First-principles data

C15 Laves phase CeIr<sub>2</sub> by OFR2 → ΔE<sub>f</sub> -0.79 eV/atom
TlIn<sub>2</sub>H<sub>3</sub>F<sub>6</sub> (C2/m) by LDA (remark: doubtful: it includes the strain energy of another functional's geometry) → ΔE<sub>f</sub> -1.75 eV/atom
CaF2 (P-62m) by r2SCAN → ΔE<sub>f</sub> -4.20 eV/atom [experiment: CaF2 (Fm-3m): formation enthalpy = -290.3 kcal/mol, or -4.196 eV/atom]
MnGa4 (Im-3m) by r2SCAN → ΔE<sub>f</sub> -0.14 eV/atom